TiRu₆Si₅ (Cmmm)
functional: GGA-PBEsol
conventional cell volume: 301.5 Å³
number of formula units Z: 2

Cd₅S₂Se₂Te (I-4m2)
functional: Stillinger-Weber (force field)
unit-cell volume: 552.8 Å³
number of formula units Z: 2